DFT results

Calculations on a missing La atom in stillwellite-type lanthanum borogermanate (space group P3₁) with r2SCAN with HSE06 band edges (remark: further charges may be stable) yield a trap level Et − Ev (+1/-1) of 1.40 eV, a trap depth Ec − Et (+1/-1) of 4.69 eV, a trap level Et − Ev (-2/-3) of 2.11 eV and a trap depth Ec − Et (-2/-3) of 3.98 eV.

Calculations on a neutral missing La atom in LiLa₃Mg₂Ag₃As₆ (space group Cm) (under lanthanum-rich conditions) with r2SCAN yield a defect formation enthalpy ΔHf of 6.73 eV.

With r2SCAN with HSE06 band edges, we obtain for iridium ditelluride/c-BN (110) (remark: this method failed its lab check) a Schottky barrier Φn of 2.99 eV and a Schottky barrier Φp of 2.79 eV.

Calculations on TiMoSi₂C₄ (space group P3m1) (at a pressure of 4 GPa) with HSE06 yield an atomic volume of 11.4 Å3/atom.

With r2SCAN+rVV10, we obtain for α-Ga (111) on a cubic cadmium selenide (110) substrate (remark: this method failed a lab check: work of separation) a W_sep of 0.909 J/m2.

When AlN (P63mc) is measured, the surface ionisation energy is 9.5 eV (air-exposed epitaxial film, unchanged after sputter and anneal, synchrotron ARUPS). Calculations on the (10-10) surface of wurtzite AlN (space group P63mc) with r2SCAN yield a surface ionization energy of 5.79 eV.

Calculations on K₂CuH₃ (space group Cmce) with r2SCAN yield an atomic volume of 16.7 Å3/atom.

Calculations on Sr₅Ca₂Sn₃N₂ (space group Cmmm) with r2SCAN yield an ε1 at 633 nm of 6.9 and an ε2 at 633 nm of 11.

Calculations on ordered In₀.₂₅Ga₀.₇₅Se (space group P6₃mc) (for T = 300 K) with r2SCAN+rVV10 yield a v_median of heat carriers along the axis of smallest κ of 1.3 km/s and a median lifetime of the phonons responsible for heat conduction along the hardest heat-flow direction of 76 ps.

With r2SCAN, we obtain for Ga₄As₃N (space group P-43m) a C11 of 139 GPa, a C12 of 62.5 GPa and a C44 of 65.0 GPa.

Experiment gives Y6MgSi2S14 (hexagonal, P63) a density of 3.745 g/cm³ (single crystal, calculated from X-ray cell). Calculations on Y₆MgSi₂S₁₄ (space group P3) with r2SCAN yield an energy above hull (E_hull) of 0.0 meV atom⁻¹, an atomization energy per atom of 5.28 eV/atom and a density of 3.68 g/cm³.

Calculations on Ti5CuNi2 (space group P4/mmm) with r2SCAN+rVV10 yield a DOS within ~0.4 eV of EF of 1.453 states/eV per atom and an energy per atom referenced to the I4/mmm atomic arrangement of -0.671 meV atom⁻¹.

Calculations on Ru₂Si/α-Ga₂O₃ (0001) with r2SCAN yield an interface energy of 1.43 J/m2.

Calculations on Np3Si2 (space group P4/mbm) with r2SCAN yield a total spin mag. moment incl. SO coupling of 13.14 μB per formula unit.

With r2SCAN, we obtain for Ir5Pd (space group Cmmm) an interband ε2 at 0.5 eV of 212, an interband ε2 at 0.75 eV of 150, an interband ε2 at 1 eV of 83, an interband ε2 at 1.25 eV of 56, an interband ε2 at 1.5 eV of 47 and an interband ε2 at 2 eV of 35.

Calculations on interstitial Ti in Hf2TiS6 (space group C2/m) with HSE06 (remark: further charges may be stable) yield a trap level Et − Ev (+1/0) of 1.31 eV and a trap depth Ec − Et (+1/0) of 0.00 eV.

Calculations on C₅H₉ErN₂O₈ (space group C222₁) with r2SCAN+rVV10 yield an effective hole mass along the crystallographic c axis of 2.4 m_0, a hole effective mass along b of 15 m_0 and a hole mass along the a-axis of 25 m_0.

Calculations on Na₄CuAuAs₂ (space group C2/m) with r2SCAN yield an electron effective mass for density of states calculations of 0.52 m_0, an electron effective density of states (Nc) at 300 K of 9.4e+18 cm^-3, an energy difference between the first and second conduction bands of 0.07 eV, a valence-band hole effective mass of 0.36 m_0, a hole DOS mass mdh of 2.0 m_0 and an effective DOS Nv (T = 300 K) of 7.4e+19 cm^-3.

Calculations on Tl₂TiS₄ (space group Pbca) with r2SCAN+rVV10 shifted to the HSE06 gap yield a calculated energy difference ΔE (absorption onset minus band gap) of 0.02 eV, a direct optical absorption onset E_onset at 10 μm⁻¹ of 2.22 eV and a theoretical maximum power conversion efficiency of a 0.5 μm thick solar cell from direct absorption of 21.3 %.

With HSE06, we obtain for HgHfF₆ (space group R-3) a calculated bandgap energy of 5.66 eV.

With r2SCAN, we obtain for the (010) surface plane of ordered K₀.₇₅Li₀.₂₅Si (space group Pnma) (top layer half a layer of Li, then K, from the bulk band edges) a surface ionization energy of 2.91 eV.

With HSE06@PBE, we obtain for ordered Cd₀.₅Zn₀.₅S (space group P-4m2) (under biaxial strain of -0.8% in the (110) plane) a calculated bandgap energy of 2.49 eV.

Calculations on the (110) surface plane of Mg₅Pd₄Sn (space group P4/mmm) (film thickness 8.8 Å) with PBEsol yield a surface energy per unit area of 1.10 J/m2.

In the lab, Ag2HgS2 (P21/c) shows a density of 7.85 g/cm³ (imiterite). With r2SCAN, we obtain for imiterite (Ag₂HgS₂) (space group P2₁/c) a shear modulus of 13.4 GPa, a modulus of elasticity of 37.3 GPa, a Poisson's ratio of 0.40, a density of 7.69 g/cm³, a bulk modulus of 56.4 GPa and a universal anisotropy factor AU of 1.4.